r2SCAN+rVV10 run on CoS2(100) [Pa-3]/Pd(100) [Fm-3m] finished: work of separation = 2.26 J/m², shortest distance across = 2.29 Å, contact potential = -0.370 eV
r2SCAN+rVV10 run on BN(110) [F-43m]/GaN(110) [F-43m] finished: work of separation = 1.13 J/m², shortest distance across = 1.45 Å, interface dipole = 2.05 eV
r2SCAN+rVV10 run on MgI2(01-11) [P-3m1]/NaYS2(10-14) [R-3m], coincidence cell 2 finished: work of separation = 0.483 J/m², shortest distance across = 2.49 Å, interface dipole = 1.06 eV
r2SCAN+rVV10 run on I-42d MgGeAs2(110) on I-42d AgAlSe2(110) finished: work of separation = 1.30 J/m², shortest distance across = 2.41 Å, interface dipole = -0.23 eV
r2SCAN+rVV10 run on I-42m Cu2CdGeTe4(103) on R3m MoS2(0001) finished: work of separation = 0.251 J/m², shortest distance across = 2.28 Å, interface dipole = 0.0724 eV
r2SCAN+rVV10 run on BiTaO4(010) [Pnna]/Al4C3(0001) [R-3m] finished: work of separation = 0.719 J/m², shortest distance across = 1.89 Å, interface dipole = -0.811 eV
r2SCAN+rVV10 run on P63mc MoN(11-20) on R-3m MgB9N(0001) (remark: this method failed a lab check: work of separation) finished: work of separation = 3.39 J/m²
r2SCAN+rVV10 run on MnAs(10-10) [P63/mmc]/MgSiAs2(100) [I-42d] (remark: this method failed a lab check: work of separation) finished: work of separation = 1.15 J/m²
r2SCAN+rVV10 run on W(100) [Im-3m]/NbN(100) [Fm-3m] finished: work of separation = 6.63 J/m², shortest distance across = 2.11 Å, contact potential = 0.943 eV
r2SCAN+rVV10 run on W(110) on top of C49-structured TiSi2(010) (remark: this method failed its lab check) finished: work of separation = 4.54 J/m², work of adhesion (at most twice the metal's surface energy) = 4.54 J/m², contact angle = 81 degrees
r2SCAN+rVV10 run on R-3m LiPb(10-11) on Pnma PtSi(100) finished: work of separation = 2.01 J/m², shortest distance across = 2.50 Å, contact potential = -2.34 eV
r2SCAN+rVV10 run on VB(010) [Cmcm]/TbTe(100) [Fm-3m] finished: work of separation = 2.77 J/m², shortest distance across = 2.66 Å, contact potential = 0.37 eV
r2SCAN+rVV10 run on Pnma GdScO3(001) on P42/mnm SnO2(100) finished: work of separation = 2.85 J/m², shortest distance across = 1.99 Å, interface dipole = -2.70 eV
r2SCAN+rVV10 run on NaMgF3(001) [Pnma]/LaAlO3(10-14) [R-3c] finished: work of separation = 2.31 J/m², shortest distance across = 1.95 Å, interface dipole = -0.256 eV
r2SCAN+rVV10 run on PbTe(111) [Fm-3m]/Na2S(111) [Fm-3m] finished: work of separation = 0.425 J/m², shortest distance across = 3.11 Å, interface dipole = 0.997 eV
r2SCAN+rVV10 run on TiAl(101) on top of bixbyite-structured In2O3(110) (remark: the interface didn't stay intact; this method failed its lab check) finished: work of separation = 3.12 J/m², work of adhesion (at most twice the metal's surface energy) = 3.12 J/m², contact angle = 58 degrees
r2SCAN+rVV10 run on MoO3(100) [Pnma]/Se(10-10) [P3121] finished: work of separation = 0.176 J/m², shortest distance across = 2.88 Å, interface dipole = 1.14 eV
r2SCAN+rVV10 run on YH2(111) [Fm-3m]/TiSi(001) [Pnma] finished: work of separation = 2.31 J/m², shortest distance across = 1.89 Å, contact potential = -1.09 eV
r2SCAN+rVV10 run on SrPd2(111) [Fd-3m]/TiSi2(001) [Fddd] finished: work of separation = 2.31 J/m², shortest distance across = 2.42 Å, contact potential = -0.689 eV
r2SCAN+rVV10 run on F-43m BeTe(110) on C2/m Ga2O3(100) finished: work of separation = 0.478 J/m², shortest distance across = 1.59 Å, interface dipole = 0.934 eV
r2SCAN+rVV10 run on La4Ti3O12(10-14) [R-3]/Ta3N5(110) [Cmcm] finished: work of separation = 1.68 J/m², shortest distance across = 2.01 Å, interface dipole = -1.56 eV
r2SCAN+rVV10 run on In(101) [I4/mmm]/Ru7B3(10-10) [P63mc], coincidence cell 2 finished: work of separation = 2.98 J/m², shortest distance across = 2.43 Å, contact potential = -0.825 eV
r2SCAN+rVV10 run on Cr2AlC(0001) [P63/mmc]/Pd2Si(11-21) [P-62m] finished: work of separation = 4.37 J/m², shortest distance across = 2.38 Å, contact potential = -0.31 eV
r2SCAN+rVV10 run on Cu6Sn5(100) [C2/c]/TiSi(110) [Pnma] finished: work of separation = 2.36 J/m², shortest distance across = 2.31 Å, contact potential = 0.17 eV